Calculated properties

At the PET-OMat-S (machine-learned potential) level, Cd₆SSe₅ (P3m1, No. 156) shows a cell volume V of 351.1 Å³ and a number of atoms in the cell of 12.

At the DFT-r2SCAN level, V₂NiCuSi₂ (Pmc2₁, No. 26) shows a cell volume V (Z = 2) of 149.3 Å³.

At the CHGNet 0.3.0 (machine-learned potential) level, NbPS (Immm, No. 71) shows a cell volume V of 198.1 Å³ and a number of formula units Z of 4.

According to MACE-MPA-0 (machine-learned potential), PbCuHfO₄ (I4mm, No. 107) has a cell volume V of 193.1 Å³ and a number of atoms in the cell of 14.

At the DFT-r2SCAN level, Sr3Ni2Cu4P6 (Immm) shows a cell volume V of 502.5 Å³ and a number of atoms in the cell of 30.

According to vdW-DF, rock-salt YSe has a cell volume V (8 atoms) of 202.1 Å³.

At the r2SCAN+rVV10 level, NaZr₄S₈ (R3̄m, No. 166) shows a cell volume V (hexagonal axes, Z = 3) of 913.8 Å³ and a volume per atom of 23.43 Å³.

According to r2SCAN+U, MgCrP4O12 (C2/c) has a cell volume V (Z = 4) of 871.9 Å³.

According to MACE-MPA-0+D3(BJ) (machine-learned potential), YCr₂AlO₆ (R3, No. 146) has a cell volume V (hexagonal axes) of 320.3 Å³ and a number of atoms in the cell of 30.

According to DFT-PBE, NbMoCN (Pmm2, No. 25) has a cell volume V of 84.16 Å³ and a number of atoms in the cell of 8.

At the r2SCAN+U level, HgFe16Ge7O32 (Cm) shows a cell volume V (Z = 2) of 1223 Å³ and a volume per atom of 10.92 Å³.

According to DFT (LDA), Hf₅C₄O (Immm, No. 71) has a cell volume V (20 atoms) of 237.4 Å³.

According to DFT-r2SCAN, YRuIr₂B (P4/mmm, No. 123) has a cell volume V of 73.35 Å³ and a number of formula units Z of 1.

At the r2SCAN+rVV10 level, Zr₂S₃Te (P3m1, No. 156) shows a cell volume V of 148.2 Å³, a number of formula units Z of 1 and a volume per atom of 24.70 Å³.

At the DFT-HSE06 level, MgCdPd₃Si (R3m, No. 160) shows a cell volume V (hexagonal axes, 18 atoms) of 291.7 Å³.

At the rev-vdW-DF2 level, α-Bi₂Se₃ shows a cell volume V (hexagonal axes, 15 atoms) of 435.8 Å³.

According to DFT-r2SCAN, Ti₆ZnAl (P4/mmm, No. 123) has a cell volume V (8 atoms) of 131.0 Å³ and a volume per atom of 16.37 Å³.

At the r2SCAN+D3(BJ)-ATM level, Ba₂AgCuTe₂F₂ (P4̄m2, No. 115) shows a cell volume V (Z = 1) of 189.9 Å³.

At the PET-MAD-S 1.6 (machine-learned potential) level, ordered GaSb₀.₇₅P₀.₂₅ (P4̄3m, No. 215) shows a cell volume V (8 atoms) of 212.3 Å³ and a volume per atom of 26.54 Å³.

At the rigid-ion Morse (force field) level, ScAlO₃ (Cm, No. 8) shows a cell volume V of 223.3 Å³ and a number of formula units Z of 4.

At the DFT-PBEsol level, Sc3LiAl2 (P4/mmm) shows a cell volume V (6 atoms) of 116.6 Å³ and a volume per atom of 19.44 Å³.

At the r2SCAN+D4 level, cuprostibite (Cu₂Sb) shows a cell volume V (Z = 2) of 95.34 Å³.

At the DFT-r2SCAN level, Sr₂LaZn (P4mm, No. 99) shows a cell volume V of 157.4 Å³ and a number of formula units Z of 1.

According to PET-OMat-S (machine-learned potential), PtNi₂ (C2/m, No. 12) has a cell volume V of 150.4 Å³, a number of formula units Z of 4 and a volume per atom of 12.53 Å³.

At the DFT (LDA) level, orthorhombic FeTe₂ shows a cell volume V of 122.9 Å³ and a number of formula units Z of 2.

According to DFT-HSE06, Pb3Hf2SnO9 (P3m1) has a cell volume V of 213.0 Å³, a number of formula units Z of 1 and a volume per atom of 14.20 Å³.

According to DFT-r2SCAN, IrB (Cmcm, No. 63) has a cell volume V (Z = 4) of 92.00 Å³ and a volume per atom of 11.50 Å³.

At the vdW-DF3-opt1 level, Ca₂PdO₄ (Cmmm, No. 65) shows a cell volume V (Z = 2) of 198.1 Å³.

According to r2SCAN+rVV10, YInSe₃ (R3m, No. 160) has a cell volume V (hexagonal axes, 15 atoms) of 432.0 Å³ and a volume per atom of 28.80 Å³.

At the r2SCAN+U+rVV10 level, BaY2NiO5 (Immm) shows a cell volume V of 244.1 Å³, a number of formula units Z of 2 and a volume per atom of 13.56 Å³.

At the DFT-PBEsol level, Li₂RhGaO₄ (P3̄m1, No. 164) shows a cell volume V (Z = 1) of 89.98 Å³ and a volume per atom of 11.25 Å³.

At the PBE+D3(BJ) level, Ga₂AlSb₃ (P3m1, No. 156) shows a cell volume V (6 atoms) of 173.2 Å³ and a volume per atom of 28.86 Å³.